First-principles data

* rhombohedral Mg2BiN (space group R-3m, #166): DFT-r2SCAN density of states at the Fermi level 0.097 per eV per atom
* BaY2Se4 (space group Pnma), at 300 K: r²SCAN+rVV10 median mean free path of heat-carrying phonons 24 nm, median group velocity of heat-carrying phonons 2.0 km s⁻¹, median lifetime of heat-carrying phonons 11 ps
* trigonal NaInS2 (space group P3m1, #156): HSE06+BSE refractive index n at 589 nm with electron-hole interaction 2.608
* orthorhombic Al4As2O9 (space group Pbam, #55), calculated at 600 K: DFT-r2SCAN median mean free path of heat-carrying phonons 38 nm, median group velocity of heat-carrying phonons 4.0 km s⁻¹, median lifetime of heat-carrying phonons 8.8 ps